Simulation summary

AlTe (space group No. 166), initial space group C2/m
functional: PBEsol+D3(BJ)
remark: doubtful: it includes the strain energy of another functional's geometry
relative energy vs. the R3m polymorph: 4.19 meV atom⁻¹